DFT results

In3Ir2TiZr2 in Amm2, #38 / r2SCAN meta-GGA / states at the Fermi level 0.28 per eV per atom
HgAs2Cl6 in C2/c, #15 / r2SCAN+rVV10 / electrons per atom (filled shells, Cl 3p) 5.3 / band centre from the Fermi level (filled shells, Cl 3p) -4.93 eV
raspite-type PWO, at T = 300 K / r2SCAN meta-GGA / lattice thermal conductivity 1.3 W/(m K) / isotopically pure lattice thermal conductivity 1.3 W/(m K) / lattice thermal conductivity in 100 nm grains 1.1 W/(m K) / lattice thermal diffusivity 0.60 mm²/s / isochoric heat capacity 2.12 MJ/(m³ K) / heat capacity weighted anharmonic linewidth percent of frequency 3.5
Al4CuCo3 in P4/mmm, #123, neutral Co-site vacancy (V_Co) (site 2 of 2), vs. pure elements, 32 atoms/cell / DFT (PBEsol) / formation energy 1.34 eV
C18H12Cl2N2O in P-1, #2 / r2SCAN+rVV10 / energy above hull 331 meV/atom / cohesive energy 5.22 eV/atom / density 1.54 g/cm³
TaCs2OBr3Cl2 in Fmm2, #42 / r2SCAN meta-GGA / mean distance from Br to its nearest neighbour 2.664 Å
RuYbBa2O6 in Fm-3m, #225 / HSE06 hybrid DFT / computed least direct gap 2.32 eV
CuRu3Zr4 in Pmmm, #47 / r2SCAN meta-GGA / states at the Fermi level per eV per atom of its element (Zr 4d) 0.53 / states at the Fermi level per eV per atom of its element (Ru 4d) 0.24 / states at the Fermi level per eV per atom of its element (Cu 3d) 0.21
Bi5CuS8 in C2 / r2SCAN meta-GGA / volume 24.8 Å³ per atom
Zn5PdIr2Mg2 in P4/mbm, #127 / r2SCAN meta-GGA / unscreened plasma energy of free electrons 4.01 eV / least unscreened plasma energy over polarisations 3.56 eV / lowest plasmon 14.13 eV / plasmonic quality −ε1/ε2 at 633 nm 0.48 / sunlight absorbed by an opaque piece 40 % / daylight through a 10 nm film 36 %
In2RhLa8 in C2/m, #12 / r2SCAN meta-GGA / mean Bader charge (La) 0.71 e / mean Bader charge (Rh) -2.13 e / mean Bader charge (In) -1.76 e
ZnAl2VO6 in C2/c / r2SCAN+U (remark: without LO-TO splitting) / highest zone-center phonon 924 cm⁻¹
Zr2HfAs2 in P4/mbm, #127 / r2SCAN meta-GGA (remark: metallic, and in good metals electrons carry most of the heat) / bulk over shear modulus 1.92 / longitudinal sound speed 5.12 km/s / transverse sound speed 2.84 km/s / mean sound speed 3.16 km/s / Debye temperature 352 K / minimum lattice thermal conductivity 0.84 W/(m K)
Mo2GaC(0001) on cobalt chromite (111) / r2SCAN+rVV10 (remark: this method failed a lab check: work of separation) / work of separation 2.53 J/m²
Ti5TlSe8 in C2/m, #12 / r2SCAN meta-GGA / density 5.86 g/cm³
Al2Ga2InSb5 in C2, #5 / DD-RSH-CAM with spin-orbit coupling / computed excess of the least direct gap over the band gap by DD-RSH-CAM 0.03 eV
Sn6I5Cl7 in Pmn21, #31 / rev-vdW-DF2 / formation energy -0.92 eV per atom
HgFr2F4 in I4/mmm, #139 / r2SCAN meta-GGA / shear modulus 10.5 GPa / Young's modulus 28.5 GPa / Poisson ratio 0.35 / density 7.37 g/cm³ / hydrostatic bulk modulus 31.8 GPa / universal anisotropy index 0.88
Mn3Co2PtIr2 in Fmm2 / PBEsol+DMFT (remark: not the ground state) / largest lasting moment of a d shell in the paramagnet 2.628 μB / largest instantaneous moment of a d shell 3.091 μB
CrCeSbO6 in P-31c, #163 / r2SCAN+U / distance to the next conduction band of its spin 0.00 eV / hole mass 6.0 m_e / hole density of states mass 5.9 m_e / effective density of valence states at 300 K 3.6e+20 per cm³ / distance to the next valence band of its spin 0.00 eV
Pt2Fe in Cmcm, #63 / r2SCAN meta-GGA / elastic constant (C11) 313 GPa / elastic constant (C13) 196 GPa / elastic constant (C22) 311 GPa / elastic constant (C23) 184 GPa / elastic constant (C33) 299 GPa
a-ZrO2–GaLu interface / r2SCAN meta-GGA (remark: a learned potential made the glass) / work function of the parted electrode 3.272 eV / unrelaxed work of separation 3.695 J/m²
IrRuSrGe2 in I-4m2, #119 / r2SCAN meta-GGA / field gradient Vzz (Sr) -7.46 ×10²¹ V/m² / field gradient's asymmetry (Sr) 0.00 / quadrupole coupling size (Sr) 55.0 MHz / highest NQR line (Sr) 9.17 MHz / field gradient's asymmetry (Ru) 0.00
Zn4Pb2Ba4B14O31 in P1, #1 / r2SCAN meta-GGA / elastic constant (C11) 135 GPa / elastic constant (C12) 43.1 GPa / elastic constant (C13) 23.8 GPa / elastic constant (C22) 158 GPa / elastic constant (C23) 19.0 GPa / elastic constant (C33) 90.8 GPa